Computed values

r2SCAN predicts that LaScPd₂ [P4/mmm] has an energy above hull of 72 meV/atom, a cohesive energy of 4.84 eV/atom, a states at Fermi level of 0.92 per eV per atom, an unenhanced Sommerfeld coefficient of 8.68 mJ/(mol K²) and a density of 7.86 g/cm³. PBEsol+DMFT gives LaTi₂Si₂C [P4/mmm] an electronic heat capacity coefficient γ of 8.100 mJ/(mol K²). r2SCAN gives SnMo6S8 [R-3] an energy above hull of 29 meV/atom, a cohesive energy of 4.80 eV/atom, a states at Fermi level of 0.70 per eV per atom, an unenhanced Sommerfeld coefficient of 24.6 mJ/(mol K²), a density of 5.57 g/cm³ and a formation energy with spin-orbit coupling of -0.749 eV/atom. As measured, SnMo6S8 (R-3) has a Sommerfeld coefficient of 79 mJ/(mol K²) (Chevrel, heat capacity). r2SCAN gives AuSn₂ with 2/8 of the Au sublattice occupied by Co and 3/16 of the Sn sublattice by Al (remark: it fails the test of stability) a volume change on forming from the elements of 0.83 %, a heat of formation of -0.1117 eV/atom and an energy above competing phases of 0.1264 eV/atom. r²SCAN+rVV10, harmonic, at constant volume predicts that BeInAsTe [R3m] has a harmonic heat capacity at 298 K by r2SCAN of 89.6 J/(mol K). PBEsol+DMFT gives Hf2TiS3 [P-62c] an electronic heat capacity coefficient γ of 1.212 mJ/(mol K²). r2SCAN gives Pd₅In [P6̄2m] an energy above hull of 12 meV/atom, a cohesive energy of 4.15 eV/atom, a states at Fermi level of 0.68 per eV per atom, an unenhanced Sommerfeld coefficient of 9.54 mJ/(mol K²) and a density of 11.46 g/cm³. r2SCAN predicts that GdPdAuSi₂ [I4̄m2] has an energy above hull of 0.0 meV/atom, a cohesive energy of 4.97 eV/atom, a states at Fermi level of 0.30 per eV per atom, an unenhanced Sommerfeld coefficient of 3.55 mJ/(mol K²), a density of 9.65 g/cm³ and a formation energy with spin-orbit coupling of -0.807 eV/atom. r2SCAN gives Sr₂Ag₁₂Al₅ [R3̄m] an energy above hull of 18 meV/atom, a cohesive energy of 3.13 eV/atom, a states at Fermi level of 0.28 per eV per atom, an unenhanced Sommerfeld coefficient of 12.5 mJ/(mol K²) and a density of 7.30 g/cm³. r2SCAN gives GdAg₂ [I4/mmm] an energy above hull of 0.0 meV/atom, a cohesive energy of 3.50 eV/atom, a states at Fermi level of 0.36 per eV per atom, an unenhanced Sommerfeld coefficient of 2.58 mJ/(mol K²) and a density of 9.49 g/cm³. r2SCAN gives Mg₅Rh₂Au [Pbam] an energy above hull of 62 meV/atom, a cohesive energy of 3.28 eV/atom, a states at Fermi level of 0.46 per eV per atom, an unenhanced Sommerfeld coefficient of 8.80 mJ/(mol K²), a density of 6.52 g/cm³ and a formation energy with spin-orbit coupling of -0.429 eV/atom. r2SCAN gives 2-MnP4 [P-1] a vibrational entropy (50 K) of 1.5 J/(mol K), a vibrational entropy (100 K) of 11.5 J/(mol K), a vibrational entropy (200 K) of 48.5 J/(mol K), a vibrational entropy (298 K) of 84.0 J/(mol K), a vibrational entropy (600 K) of 160.5 J/(mol K) and a vibrational entropy (1000 K) of 222.0 J/(mol K). r2SCAN gives Cr₂NiRh₂ [C2/m] an energy above hull of 87 meV/atom, a cohesive energy of 4.53 eV/atom, a states at Fermi level of 0.66 per eV per atom, an unenhanced Sommerfeld coefficient of 7.75 mJ/(mol K²) and a density of 9.47 g/cm³. PBEsol+DMFT predicts that BaNiS₃ [P6₃/mmc] has an electronic heat capacity coefficient γ of 2.855 mJ/(mol K²). PBEsol+DMFT predicts that Pb₂CuO₃ [Immm] has an electronic heat capacity coefficient γ of 2.202 mJ/(mol K²). r2SCAN gives YZn₅ [P6/mmm] an energy above hull of 65 meV/atom, a cohesive energy of 2.19 eV/atom, a states at Fermi level of 0.38 per eV per atom, an unenhanced Sommerfeld coefficient of 5.34 mJ/(mol K²) and a density of 6.72 g/cm³.